{"formula": "Pb3S4Sc", "sg": "Pm-3m", "xc": "DFT (LDA)", "remark": "doubtful: the cell and its end members may not have kept one structure", "alloy formation enthalpy from the Fm-3m parent compounds ScS and PbS [meV per atom]": 194.2}